DFT results

## orthorhombic Y2Pt3Si2 (Pbam)
r2SCAN results
states at the Fermi level: 0.23 per eV per atom

## Y4GaSnN (Cmcm)
r2SCAN results
states at the Fermi level: 0.10 per eV per atom

## hexagonal Mn4GeSiC2 (P-6m2)
r2SCAN results
states at the Fermi level: 0.078 per eV per atom

## cubic TiIr (Pm-3m)
r2SCAN results
states at the Fermi level: 0.96 per eV per atom

## hexagonal LaNi2Al (P6_3/mmc)
r2SCAN results
states at the Fermi level: 0.71 per eV per atom

## monoclinic BaAu2Ga3 (C2/m)
r2SCAN results
states at the Fermi level: 0.43 per eV per atom

## hexagonal Zr6FeGe2 (P-62m)
r2SCAN results
states at the Fermi level: 0.81 per eV per atom

## tetragonal TiNi9Ge2 (P4/mmm)
r2SCAN results
states at the Fermi level: 0.44 per eV per atom